Simulation summary

- triclinic Mn2VS4 (space group P-1, triclinic), at 600 K: r2SCAN median mean free path Λ of thermal energy carriers 24 nm, thermal-conductivity-weighted median phonon group velocity 3.0 km s⁻¹, κ-weighted median phonon relaxation time 7.1 ps
- orthorhombic RbNa2BO3 (space group Pmmn, orthorhombic), at 300 K: r2SCAN median mean free path Λ of thermal energy carriers 7.8 nm, thermal-conductivity-weighted median phonon group velocity 2.4 km s⁻¹, κ-weighted median phonon relaxation time 3.6 ps
- Ti3Sn7O20 (space group Cmmm), at 600 K: r2SCAN median mean free path Λ of thermal energy carriers 22 nm, thermal-conductivity-weighted median phonon group velocity 3.6 km s⁻¹, κ-weighted median phonon relaxation time 4.7 ps
- tetragonal AgMn2InSe4 (space group I-42m, tetragonal), at 300 K: r²SCAN+rVV10 median mean free path Λ of thermal energy carriers 22 nm, thermal-conductivity-weighted median phonon group velocity 1.5 km s⁻¹, κ-weighted median phonon relaxation time 14 ps
- monoclinic CaCuVTe3 (space group P21/m, monoclinic), at 300 K: r²SCAN+rVV10 median mean free path Λ of thermal energy carriers 11 nm, thermal-conductivity-weighted median phonon group velocity 1.6 km s⁻¹, κ-weighted median phonon relaxation time 7.6 ps
- tetragonal Y2MnO4(AsO4) (space group I-4m2, tetragonal), at 300 K: r²SCAN+U median mean free path Λ of thermal energy carriers 34 nm, thermal-conductivity-weighted median phonon group velocity 3.5 km s⁻¹, κ-weighted median phonon relaxation time 9.4 ps
- tetragonal Hg2SnSe4 (space group I-4, tetragonal), at 300 K: r²SCAN+rVV10 median mean free path Λ of thermal energy carriers 42 nm, thermal-conductivity-weighted median phonon group velocity 1.4 km s⁻¹, κ-weighted median phonon relaxation time 29 ps
- CrO(OH) (space group Pmn21), at 300 K: r²SCAN+U median mean free path Λ of thermal energy carriers 86 nm, thermal-conductivity-weighted median phonon group velocity 4.6 km s⁻¹, κ-weighted median phonon relaxation time 17 ps